| Crystal | Symmetry | Theory | Remark | Result |
|---|---|---|---|---|
| TbFe6Ge6 | Immm, No. 71 | r2SCAN meta-GGA | 4f moments left out | total spin moment per formula unit 0.00 μB |
| Na5HoTe4 | Pmmn | GGA-PBE | 4f moments left out | magnetic moment 0.00 μB per formula unit |
| PrNiAs$_2$ | P2$_1$/m | r2SCAN meta-GGA | 4f moments left out | total magnetic moment 0.00 μB per formula unit |
| Li2CdGe | R-3m | r2SCAN meta-GGA | - | magnetic moment per formula unit 0.00 μB |
| Ca4Fe7Ni2O17 | P1 | r2SCAN meta-GGA | another spin order may be lower | net magnetic moment 7.98 μB per formula unit |
| Ba$_2$PbHfO$_6$ | Fm-3m | r2SCAN meta-GGA | - | magnetic moment per formula unit 0.00 μB |
| half-Heusler ScRhTe | - | r2SCAN meta-GGA | - | net magnetic moment 0.00 μB/formula unit |
| TcMn$_2$Fe | Pmmm | r2SCAN meta-GGA | - | magnetic moment per formula unit 2.90 μB |
| CuGa$_2$Se$_4$ | P-42m | r2SCAN meta-GGA | - | net magnetic moment 0.00 μB per formula unit |
| CaMg3Pd2 | P6/mmm | r2SCAN meta-GGA | - | total spin moment 0.42 μB/formula unit |
| double perovskite Pb$_2$MgTeO$_6$ | Fm-3m | r2SCANh | - | magnetic moment 0.00 μB/formula unit |
| Tl$_2$MnI$_5$ | P1 | r2SCAN+U+rVV10 | - | net magnetic moment 4.52 μB per formula unit |